DFT results

When a missing F atom (VF) in C20H10BF2N3S4 (P-1, No. 2) (2i site at (0.4, 0.78, 0.13), in equilibrium with the host's decomposition products) is calculated with r2SCAN+rVV10 with HSE06 band edges, the formation energy with Fermi level in mid gap is 1.37 eV.
We ran HSE06+BSE on CdAlSiN3 (P21) (+3% biaxial strain in the (100) plane, other dimensions held) and found that its refractive index at 589 nm with excitons is 2.344.
When YMnAsO6 (P312, No. 149) is calculated with r²SCAN, the bulk modulus is 181 GPa.
When Sn2PtS3Se3 (P3m1, No. 156) is calculated with rev-vdW-DF2, the volume is 22.9 Å³ per atom.
We ran GGA-PBEsol on Ti2NiAg (Fm-3m, No. 225) and found that its lowest optical phonon at the zone centre (negative if imaginary) is 47.10 cm⁻¹.
When Sn on Ga's site in GaF3 (R-3c) (in the growth that favours it most) is calculated with r2SCAN with HSE06 band edges, the formation energy with Fermi level at valence band top (charge +1) is -4.84 eV, the formation energy with Fermi level at valence band top (charge 0) is 1.61 eV and the formation energy with Fermi level at valence band top (charge -1) is 8.20 eV.
We ran GGA-PBE on Nd6Ni2In (Immm, No. 71) and found that its volume is 28.1 Å³ per atom.
When hexagonal Ta2AlC(0001) on cubic CdTe(110) is calculated with r2SCAN+rVV10 with HSE06 band edges (remark: this method failed a lab check: a barrier's change between two metals on one substrate), the electron barrier is -0.150 eV and the hole barrier is 1.44 eV.
When La(CN2)Cl (P21/m, No. 11) is calculated with r²SCAN, the calculated least direct gap is 3.93 eV.
When TiPt2Zn3 (C2/m, No. 12) is calculated with r²SCAN, the plasma frequency is 3.07 eV, the rms Fermi velocity is 4.31 ×10⁵ m/s, the resistivity times mean free path is 23.6 ×10⁻¹⁶ Ω m², the lowest plasma frequency is 1.80 eV, the highest plasma frequency is 4.24 eV and the resistivity times mean free path along best axis is 13.3 ×10⁻¹⁶ Ω m².
We ran r²SCAN on the 119Sn Mössbauer spectrum of Hf2Cu2Sn (P4/mbm) and found that its isomer shift against CaSnO3 or SnO2 (Sn) is 1.39 mm/s, its quadrupole splitting (Sn) is -0.13 mm/s, its field gradient Vzz (Sn) is 1.57 ×10²¹ V/m² and its field gradient's asymmetry (Sn) is 0.00.
We ran r2SCAN+rVV10 on SnGe4Te4Se (R3m, No. 160) and found that its mean Bader charge (Sn) is 0.82 e, its mean Bader charge (Ge) is 0.42 e, its mean Bader charge (Te) is -0.42 e and its mean Bader charge (Se) is -0.80 e.